| Crystal | Space group | System | Functional | Remark | Result | experiment |
|---|---|---|---|---|---|---|
| MgCdZn2Se4 | I-42m | - | r²SCAN+rVV10 and r²SCAN | signs depend on the cell's orientation | piezoelectric strain coefficient (d14) 6.1 pC/N; piezoelectric strain coefficient (d36) 3.7 pC/N | - |
| vanadium(V) oxide arsenate | P1 | - | DD-r²SCANH with spin-orbit coupling | - | excess of the least direct gap over the band gap by DD-r2SCANH 0.14 eV | - |
| HgZn4Te5 | I-4m2 | - | HSE06 | - | volume 30.2 Å³ per atom | - |
| film of TiSi2 (010) (Fddd) on rhombohedral YOF (0001) | - | - | r²SCAN+rVV10 | this method failed a lab check: work of separation | work of separation 0.58 J/m² | - |
| Cs6CdTl6Pb6 | R-3 | (11-20) surface | r2SCAN | - | surface ionization energy 1.93 eV | - |
| wurtzite aluminium antimonide (10-10) surface | P63mc | AlSb-terminated, with AlSb beneath, from the bulk band edges | r²SCAN+rVV10 | - | surface electron affinity 3.59 eV | AlSb (zincblende, F-43m): surface electron affinity 3.65 eV |
| La2Rh3IrGa4 | P-4m2 | - | r2SCAN | - | field gradient Vzz (La) 1.96 ×10²¹ V/m²; quadrupole coupling size (La) 9.77 MHz; highest NQR line (La) 2.09 MHz | - |
| palmierite-type Ba3P2O8 (0001) with a cubic NaCl (100) overlayer | - | - | r²SCAN+rVV10 with HSE06 band edges | - | valence offset (film less substrate) -1.07 eV; conduction offset (film less substrate) -1.45 eV | - |
| Zr4GaZnC2 | P-6m2 | - | PBEsol | - | volume 16.6 Å³ per atom | - |
| ordered ZrBr0.5Cl1.5 | P-6m2 | - | r²SCAN+rVV10 | - | elastic constant (C11) 139 GPa; elastic constant (C12) 26.9 GPa; elastic constant (C13) 10.4 GPa; elastic constant (C33) 40.4 GPa; elastic constant (C44) 8.5 GPa | - |
| palmierite (lead potassium sulfate) | - | point defect Ba(K) | r²SCAN with HSE06 band edges | further charges may be stable | transition level above valence band (+1/0) 5.00 eV; transition level below conduction band (+1/0) 1.07 eV | - |
| CeTe2Br2 | C2/m | - | r²SCAN+rVV10 | - | mean Bader basin volume (Ce) 20.1 Å³; mean Bader basin volume (Te) 40.4 Å³; mean Bader basin volume (Br) 36.5 Å³ | - |
| amorphous Ga17Ge27Sb25Te31 | - | - | r²SCAN with HSE06's shift | a learned potential made the glass | refractive index at 1550 nm 4.755 | - |
| TlCoGaF6 | C2 | - | r²SCAN+U | - | field gradient Vzz (Tl) -7.10 ×10²¹ V/m²; field gradient's asymmetry (Tl) 0.02; field gradient Vzz (Co) 9.12 ×10²¹ V/m²; field gradient's asymmetry (Co) 0.15; quadrupole coupling size (Co) 92.6 MHz; highest NQR line (Co) 19.8 MHz | - |
| Zn2TeF8 | C2/m | - | r2SCAN | - | mean Bader basin volume (Zn) 8.8 Å³; mean Bader basin volume (Te) 13.2 Å³; mean Bader basin volume (F) 14.2 Å³ | - |
| brownmillerite-type Sr2In2O5 | - | point defect Sr(In), Wyckoff 4b, (x, y, z) = (0.25, 0.56, 0.03) | r²SCAN with HSE06 band edges | further charges may be stable | zero phonon line (electron capture at charge 0) 1.66 eV; relaxation energy (electron capture at charge 0) 1.24 eV; mean phonon energy (electron capture at charge 0) 46 meV; lower bound on the Huang Rhys factor (electron capture at charge 0) 26.8; classical barrier to nonradiative capture (electron capture at charge 0) 0.04 eV | - |
| Cs3PtH5 | P4/mbm | - | r2SCAN | without LO-TO splitting | highest zone-center phonon frequency 2079 cm⁻¹ | - |
| Cu2ZnSnTe2Se2 | C2 | (130) surface | r²SCAN+rVV10 | - | surface energy 0.51 J/m² | - |
| C13H11FO4 | P-1 | - | r²SCAN+rVV10 | - | electron mass (at 7° from [1−10]) 4.0 m_e; electron mass (at 9° from [110]) 20 m_e | - |
| Mn3FeSe6 | R3 | - | r2SCAN | - | field gradient Vzz (Fe) 2.35 ×10²¹ V/m²; field gradient's asymmetry (Fe) 0.00 | - |
| Ta6MnFe5 | Immm | - | r2SCAN | - | field gradient Vzz (Mn) 0.43 ×10²¹ V/m²; field gradient's asymmetry (Mn) 0.38; quadrupole coupling size (Mn) 3.41 MHz; highest NQR line (Mn) 0.996 MHz | - |
| Nd3Au3Bi4 (211) surface | I-43d | Au-terminated, with Bi beneath, from the bulk band edges | HSE06 | 4f levels left out | surface ionization energy 4.80 eV | - |
| CrIr3 | Pm-3m | at T = 600 K | r2SCAN | - | frequency below which heat is carried (50%) 97 cm-1; frequency below which heat is carried (90%) 165 cm-1 | - |
| monoclinic aluminum orthoniobate | - | point defect N(O), Wyckoff position 4i (0.36, 0, 0.3), at the chemical potential limit that most favours the defect | r²SCAN with HSE06 band edges | - | formation energy with Fermi level in mid gap 2.41 eV | - |
| L12 ZrIr3 | - | - | r2SCAN | without LO-TO splitting | highest zone-center phonon frequency 206 cm⁻¹ | - |
| Ba5Pt5Zn2 | C2/m | - | r2SCAN | - | reflectance (450 nm) 42 %; reflectance (550 nm) 43 %; reflectance (633 nm) 43 %; reflectance (650 nm) 43 % | - |
| amorphous Ta0.9La0.1O2.4 in contact with 4H-SiC | - | - | r²SCAN with hybrid band edges | a learned potential made the glass | hole barrier 2.033 eV | - |
| Zr2RuVN4 | P3m1 | on the lattice of Zr2NbVN4 | HSE06 | - | density of states within about 0.2 eV of the Fermi level 0.485 states/eV per atom | - |
| C16H30NiO6 | P-1 | - | r²SCAN+rVV10 | - | hole mass (at 18° from b) 34 m_e | - |
| Mn3CoP4 | Pm | - | r2SCAN | - | resistivity times mean free path along worst axis 155 ×10⁻¹⁶ Ω m² | - |
| LaAu2Ge | P63/mmc | - | r2SCAN | - | formation energy -0.66 eV per atom | - |
| BiCuO2 | R-3m | - | MACE-MPA-0 (machine-learned potential) | - | shear modulus (Hill average) 20.09 GPa; Young's modulus (Hill average) 55.81 GPa; elastic constant C11 107.9 GPa; elastic constant C12 55.07 GPa; elastic constant C13 73.50 GPa; elastic constant C33 163.1 GPa | - |